First-principles data

Task: estimate the r2SCAN+rVV10 result for indium selenide (In$_3$Se$_2$) (space group R$\bar{3}$m, No. 166).
Answer: heat of formation -0.48 eV atom⁻¹

Q: What does HSE06 give for an O substitutional on S ($\mathrm{O_{S}}$) in rock-salt BaS (space group Fm$\bar{3}$m, No. 225)?
A: The (2+/0) CTL above the VBM is 0.59 eV and the (2+/0) CTL below the CBM is 2.53 eV.

Task: estimate the r2SCAN+rVV10 result for glassy Al$_2$O$_3$-SiO$_2$-CaO (molar ratio 62.6:21.1:16.3) (remark: a learned potential made the glass).
Answer: material density 2.955 g/cc, Young modulus 119.178 GPa, average number of nearest neighbors per cation 4.547, average bond length 1.863 Å and formation energy per atom (E$_{form}$) -3.203 eV atom⁻¹

Q: What does HSE06 with spin–orbit coupling give for CB electrons in Ba$_4$As$_2$S (space group I$\bar{4}$2d, No. 122)?
A: The thermopower S with 1e+18 carriers/cm³ at 300 K is -474 μV/K, the thermopower S with 1e+19 carriers/cm³ at 300 K is -281 μV/K, the thermopower S with 1e+20 carriers/cm³ at 300 K is -121 μV/K and the thermopower S with 1e+21 carriers/cm³ at 300 K is -29 μV/K.

Q: What does r²SCAN give for Hf2MnFe3 (space group R-3m)?
A: The d ln μ/d ln V of the magnetic moment μ is 1.29 and the incompressibility K is 149 GPa.

Task: estimate the r2SCAN+rVV10 result for zinc beryllium telluride (ZnBeTe$_2$) (space group R3m, No. 160).
Answer: average Bader volume per Zn atom 16.2 Å3, average Bader volume per Be atom 3.3 Å3 and average Bader volume per Te atom 40.8 Å3

Task: estimate the r2SCAN+rVV10 result for thallium indium aluminum sulfide (Tl$_3$In$_3$Al$_2$S$_8$) (space group Cc, No. 9).
Answer: D$_{calc}$ 5.08 g/cc, ΔE vs. competing phases 44 meV per atom and cohesive energy (E$_{coh}$) 3.78 eV atom⁻¹

Task: estimate the r2SCAN+U result for lithium copper fluoride (Li$_3$CuF$_6$) (space group Ia$\bar{3}$, No. 206).
Answer: bulk modulus B 62 GPa

Q: What does r2SCAN and HSE06 give for orthorhombic LiCuVO$_4$?
A: The wavenumber of the most intense infrared band is 631 cm⁻¹, the intensity of the strongest infrared line is 2112 km/mol, the total integrated IR intensity is 5464 km/mol and the highest LO frequency of the IR-active modes is 963 cm⁻¹.

Task: estimate the r²SCAN result for C on O's site next to a vacancy of O in alpha-quartz SiO2 (space group P3221) (remark: C_O–v_O(-2) has rearranged away from the named sites).
Answer: binding energy of the complex ($\mathrm{C_{O}}^{2-}$ + $\mathrm{V_{O}}^{0}$ → ($\mathrm{C_{O}}$-$\mathrm{V_{O}}$)$^{2-}$, isolated defects minus complex) 1.16 eV

Q: What does r2SCAN+U give for TaCoSr₂O₆ (space group Fm3̄m) (at T = 300 K)?
A: The wavenumber below which modes carry 50% of the heat in a polycrystal with 100 nm grains is 140 cm⁻¹ and the wavenumber below which modes carry 90% of the heat in a polycrystal with 100 nm grains is 371 cm⁻¹.

Task: estimate the rVV10 result for C$_{12}$H$_{12}$N$_2$Se$_2$ (space group P$\bar{1}$, No. 2) (remark: doubtful).
Answer: hole effective mass (harmonic mean over directions) 1.816 m_e